According to r2SCAN, at 300 K with vibrations, cubic Al2 O1 Sc6 (Fm-3m) has a volume at 300 K with vibrations by r2SCAN of 19.37 Å³ per atom.